First-principles data

rhombohedral BiAlO3 in R3c was studied in Hartree-Fock (remark: doubtful), where its theoretical band-gap energy equals 11.83 eV.